Computed values

## Nb3CrN4 in Imm2
CHGNet 0.3.0 (machine-learned potential) results
unit-cell volume (16 atoms): 168.1 Å³

## VTi2TeSe4 in #2
r2SCAN+rVV10 results
conventional cell volume: 698.9 Å³
number of formula units Z: 4